r²SCAN predicts that KMo2Cl5F2 (C2) has a unit cell volume (Z = 2) of 447.2 Å³.
MACE-MPA-0 (machine-learned potential) predicts that Ga3AlO6 (Cm) has a unit cell volume of 213.2 Å³ and a number of formula units Z of 2.
GGA-PBEsol gives paraelectric LiNbO3 a unit cell volume (hexagonal axes, 30 atoms) of 316.9 Å³ and a volume per atom of 10.56 Å³.
RPBE gives cubic HgF2 a unit cell volume of 189.7 Å³ and a number of atoms in the cell of 12.
HSE gives monoclinic InSn (#12) a unit cell volume (Z = 2) of 108.2 Å³.
TPSS gives cubic Zr3Ag (#223) a unit cell volume of 168.7 Å³ and a number of atoms in the cell of 8.
PET-OMat-S (machine-learned potential) gives half-Heusler ScPdSb a unit cell volume of 259.7 Å³, a number of formula units Z of 4 and a volume per atom of 21.64 Å³.
GGA-PBEsol predicts that PdPtGeSi (Pm) has a unit cell volume of 122.9 Å³, a number of atoms in the cell of 8 and a volume per atom of 15.37 Å³.